Simulation summary

ZrCl2 [P63/mmc] by r²SCAN+rVV10 => barrier to sliding 1.13 meV/Å²
BaMn2Se3 [Cmcm] by r²SCAN+rVV10 => field gradient Vzz (Ba) -1.06 ×10²¹ V/m², field gradient's asymmetry (Ba) 0.44, quadrupole coupling size (Ba) 6.05 MHz, highest NQR line (Ba) 3.12 MHz
Ti(HAsO4)2·H2O [P21/c] by r²SCAN+rVV10 => energy above hull 0.0 meV/atom, cohesive energy 4.50 eV/atom, density 3.43 g/cm³ [expt.: density 3.34 g/cm³ (α)]
CuCdGaS₃ [Cm], S vacancy, site 2a at 0.51 0 0.23, in the growth that favours it most by r²SCAN with HSE06 band edges => formation energy with Fermi level at valence band top (charge +2) 1.19 eV, formation energy with Fermi level at valence band top (charge 0) 1.48 eV, formation energy with Fermi level at valence band top (charge -1) 3.15 eV, formation energy with Fermi level at valence band top (charge -2) 4.85 eV
K₄Na₁₄Ba₉O₁₈ [C2/m] by r²SCAN+rVV10 => volume 18 Å³ per atom
BaMgAg2Nb2O8 [P-3] by DFT-PBEsol => mean electron mass 0.59 electron masses
Im-3m Ta(110) on R-3m RbDyO2(0001) by r²SCAN+rVV10 (remark: this method failed a lab check: work of separation) => work of separation 0.454 J/m²
PtNi₄ [I4/m], +2.4% biaxial strain in the (001) plane, other dimensions held by DFT (LDA) => density of states within about 0.2 eV of the Fermi level 1.660 states/eV per atom, spin polarisation near the Fermi level -74.28 %, largest spin moment on one atom 0.642 μB
RbHg₃F₇ [C2/m] by DFT (r2SCAN) => mean electron mass 0.44 electron masses
Sc6TeSe5 [C2/m] by DFT (r2SCAN) => daylight through a 10 nm film 75 %, width of hyperbolic range 0.00 eV, mean interband ε2 from 800 to 2500 nm 20
Y₃HfN₄ [Cmmm] by DFT (r2SCAN) => superconducting temperature at other mu star (0.10) 0.41 K, superconducting temperature at other mu star (0.16) 0.00 K
3R-MoSeS [R3m] by r²SCAN+rVV10 => thermal expansion at 300 K (a) 6.4 ppm/K, thermal expansion at 300 K (b) 6.4 ppm/K, thermal expansion at 300 K (c) 10.1 ppm/K
Ti₃Te₄Se₂ [P3m1] by r²SCAN+rVV10 => states at Fermi level with spin-orbit coupling 0.36 per eV per atom
Hf₃O₃N₂ [Cmcm], S-for-N substitution by hybrid DFT (HSE06) => transition level above valence band (+1/-1) 3.56 eV, transition level below conduction band (+1/-1) 1.02 eV, transition level above valence band (-1/-2) 4.26 eV, transition level below conduction band (-1/-2) 0.32 eV, transition level above valence band (-2/-3) 4.51 eV, transition level below conduction band (-2/-3) 0.07 eV
Co2Ni2Pt3 [C2/m] by DFT (r2SCAN) => sizes of spin moments (with spin-orbit coupling, Co) 2.15 μB, sizes of spin moments (with spin-orbit coupling, Ni) 0.86 μB, sizes of spin moments (with spin-orbit coupling, Pt) 0.29 μB, net spin moment (with spin-orbit coupling) 6.52 μB per formula unit
Hf₆NiSb₂ [P6̄2m] by PBEsol + SOC => electron phonon coupling lambda 0.33, three lowest branches share of lambda 27 %, superconducting temperature 0.00 K, superconducting temperature anisotropic 0.00 K, Sommerfeld coefficient with phonon enhancement 17 mJ/(K² mol of formula units), states of both spins at Fermi level 0.60 per eV per atom
MgHfPd₆ [P4/mmm] by DFT (r2SCAN) => bulk modulus 162 GPa
Au₃GaSn [P2₁/m], (001) surface plane, 8.6 Å film by MACE-MPA-0 (machine-learned potential) => surface energy 0.6 J/m²
BiV3O9 [C2221], electrons by HSE06 + SOC (remark: The electrons are so heavy that they may hop rather than move in bands, which the calculation assumes) => Seebeck coefficient at 900 K (doping 1e+18 per cm³) -794 μV/K, Seebeck coefficient at 900 K (doping 1e+19 per cm³) -595 μV/K, Seebeck coefficient at 900 K (doping 1e+20 per cm³) -396 μV/K, Seebeck coefficient at 900 K (doping 1e+21 per cm³) -195 μV/K
α-Pt₂Si(101)/InSe(0001) (P6₃/mmc) interface by r²SCAN+rVV10 (remark: this method failed a lab check: work of separation) => work of separation 0.85 J/m²
CdZnSe₂ [P4̄m2], Dy-for-Cd substitution, in the growth that favours it most by r²SCAN+rVV10 with HSE06 band edges => formation energy with Fermi level at valence band top (charge +1) -0.17 eV, formation energy with Fermi level at valence band top (charge 0) 1.66 eV
cubic InP(111)B/rhombohedral Bi₂Te₂Se(0001) interface by r²SCAN+rVV10 => work of separation 0.370 J/m², shortest distance across 3.26 Å, interface dipole 0.319 eV
PbBiSc₅Ti₁₁O₃₂ [Cm] by DFT (r2SCAN) => density 4.42 g/cm³, cohesive energy 6.60 eV/atom
amorphous Fe68Si20B12 by DFT (r2SCAN) (remark: a learned potential made the glass; some cells are partly ordered; this method failed its lab check) => vibrational thermal conductivity at 300 K 0.88 W/(m K)
Ni8Sn2Ge [Immm] by DFT (r2SCAN) => states at the Fermi level 0.56 per eV per atom
Cu(111)/LaPO₄(010) (monazite type) by r²SCAN+rVV10 with HSE06 band edges => electron barrier 3.62 eV
EuPdSb [Pnma] by DFT (r2SCAN) => elastic constant (C44) 43.2 GPa, elastic constant (C55) 38.3 GPa, elastic constant (C66) 34.0 GPa
VPd₅Pt₆ [Cmmm] by DFT (r2SCAN) => unscreened plasma energy of free electrons 4.70 eV, least unscreened plasma energy over polarisations 4.18 eV, plasmonic quality −ε1/ε2 at 633 nm 0.88, sunlight absorbed by an opaque piece 23 %, daylight through a 10 nm film 14 %, width of hyperbolic range 0.00 eV
FeGaPb [F4̄3m] by vdW-DF-cx (remark: not the ground state) => lowest optical phonon at the zone centre (negative if imaginary) 121.6 cm⁻¹
MgSe₀.₃₇₈Te₀.₆₂₂ [F4̄3m], chemically disordered alloy by hybrid DFT (HSE06) => gaps to the conduction edge at other points (X) 3.53 eV
Co₃P₆O₂₀ [C222₁] by r²SCAN+U => electron mass (along c) 14 m_e
NaCl-type HoPo by r²SCAN+rVV10 => interband ε2 (0.5 eV) 12, interband ε2 (0.75 eV) 6.1, interband ε2 (1 eV) 4.8, interband ε2 (1.25 eV) 4.3, interband ε2 (1.5 eV) 4.7, interband ε2 (2 eV) 3.7